First-principles data

1. trigonal TiSe2 (0001)/bcc W (110) interface: r²SCAN+rVV10 work of separation 1.82 J/m^2, minimum interfacial distance 2.52 Å, work function of TiSe2 minus that of W 0.597 eV
2. monoclinic La2Si2O7 (001)/hexagonal SrAgP (10-12) interface: r²SCAN+rVV10 work of separation 0.903 J/m^2, minimum interfacial distance 2.39 Å
3. tetragonal AlInAs2 (100) [zincblende (110)]/cubic GaAs (110) interface: r²SCAN+rVV10 work of separation 1.78 J/m^2, minimum distance across the interface 2.43 Å, interfacial dipole 0.01 eV
4. B2 HoMg (111)/hexagonal MoTe2 (0001) interface: r²SCAN+rVV10 (remark: this method failed a lab check: work of separation) work of separation 1.08 J/m^2
5. Pm-3m Ca3BiN(100) on P21 HfZrO4(001) [ferroelectric hafnia (100)]: r²SCAN+rVV10 work of separation 1.83 J/m^2, minimum interfacial distance 1.95 Å, interfacial dipole -1.14 eV
6. Fm-3m K2Se(111) on R-3m Sr3P2O8(0001): r²SCAN+rVV10 work of separation 0.973 J/m^2, minimum interfacial distance 2.74 Å, interfacial dipole 0.297 eV
7. tetragonal FePd (101)/trigonal MgAl2C2 (0001) interface: r²SCAN+rVV10 (remark: this method failed a lab check: work of separation) work of separation 2.07 J/m^2
8. Fm-3m MgO(100) on P63/mmc LiO(10-10): r²SCAN+rVV10 work of separation 0.924 J/m^2, minimum interfacial distance 1.79 Å, interfacial dipole 1.23 eV
9. two-layer MnBi2Te4: r²SCAN+rVV10 (remark: this method failed a lab check: work of separation) work of separation 0.303 J/m^2
10. tetragonal Mo5Si3 (110)/tetragonal CuInSe2 (110) interface: r²SCAN+rVV10 (remark: this method failed a lab check: work of separation) work of separation 2.16 J/m^2
11. I41/amd LuVO4(100) on P42/nmc HfO2(101): r²SCAN+rVV10 work of separation 1.42 J/m^2, minimum interfacial distance 2.08 Å, interfacial dipole 0.59 eV
12. orthorhombic Ca2Ge (001)/tetragonal CuBSe2 (110) interface: r²SCAN+rVV10 work of separation 1.20 J/m^2, minimum interfacial distance 1.99 Å, interfacial dipole -1.54 eV
13. Cd (0001) coating on CuAl2-type Ta2Si (101): r²SCAN+rVV10 work of separation 2.21 J/m^2, work of adhesion (capped at twice the metal surface energy) 0.92 J/m^2, contact angle θ 0 °, equilibrium interfacial distance d_0 2.13 Å
14. tetragonal FePd (001)/tetragonal Hf2Si (101) interface: r²SCAN+rVV10 work of separation 4.09 J/m^2, minimum interfacial distance 2.38 Å, work function of FePd minus that of Hf2Si 1.18 eV
15. RuAl(110) on TiSi(110) (FeB structure): r²SCAN+rVV10 (remark: this method failed its lab check) work of separation 3.60 J/m^2, work of adhesion (capped at twice the metal surface energy) 3.60 J/m^2, contact angle θ 71 °
16. MAX-phase Ti2AlN (0001)/cubic SiGe (110) interface: r²SCAN+rVV10 (remark: this method failed a lab check: work of separation) work of separation 3.84 J/m^2
17. cubic Si (111)/orthorhombic Y3TaO7 (110) interface: r²SCAN+rVV10 work of separation 2.15 J/m^2, minimum interfacial distance 1.68 Å, interfacial dipole 1.33 eV
18. Cmcm Zr3AlN(001) on P4/mmm PdHg(101): r²SCAN+rVV10 work of separation 2.90 J/m^2, minimum interfacial distance 2.44 Å, work function of Zr3AlN minus that of PdHg -0.74 eV
19. monoclinic CoGe (001)/cubic HfB12 (100) interface: r²SCAN+rVV10 work of separation 4.00 J/m^2, minimum interfacial distance 1.89 Å
20. W(110) on Pd2Si(0001) (Fe2P structure): r²SCAN+rVV10 work of separation 3.87 J/m^2, work of adhesion (capped at twice the metal surface energy) 3.87 J/m^2, contact angle θ 91 °, equilibrium interfacial distance d_0 1.90 Å
21. body-centered tetragonal In (101)/hexagonal MnBi (10-10) interface: r²SCAN+rVV10 work of separation 0.97 J/m^2, minimum interfacial distance 2.87 Å, work function of In minus that of MnBi -0.44 eV
22. hexagonal ZrB2 (0001)/L12 HfIr3 (111) interface: r²SCAN+rVV10 work of separation 5.88 J/m^2, minimum interfacial distance 2.22 Å, work function of ZrB2 minus that of HfIr3 1.23 eV
23. orthorhombic ZnGeN2 (010)/hexagonal AlN (11-20) interface: r²SCAN+rVV10 work of separation 4.80 J/m^2, minimum interfacial distance 1.85 Å, interfacial dipole 0.850 eV
24. Pnma Ba3GeO(010) on Ia-3 Lu2O3(100): r²SCAN+rVV10 work of separation 2.03 J/m^2, minimum interfacial distance 2.12 Å, interfacial dipole 0.68 eV